silicon sesquitelluride (P6122, No. 178) | perturbation theory (r²SCAN) | high-frequency dielectric constant ε∞ used in the AMSET calculation 7.6
GaGeO2N (C2/m, No. 12), temperature: 300, bands: hse06, carriers: electrons, doping: 19 | perturbation theory (r²SCAN) | high-frequency dielectric constant ε∞ used in the AMSET calculation 4.5
As2Te2Se (R-3m, No. 166), temperature: 900, bands: hse06, carriers: holes, doping: 19 | perturbation theory (r²SCAN) | high-frequency dielectric constant ε∞ used in the AMSET calculation 32.9
NaMg3NbAs4 (sodium magnesium niobium arsenide) (P-43m, No. 215), temperature: 600, bands: hse06, carriers: holes, doping: 19 | perturbation theory (r²SCAN) | high-frequency dielectric constant ε∞ used in the AMSET calculation 5.6